Computed values

[r2SCAN, harmonic] layered LiO2Ti [R-3m]: largest imaginary phonon frequency (r2SCAN, given as negative, 0 if none) = -327 cm^-1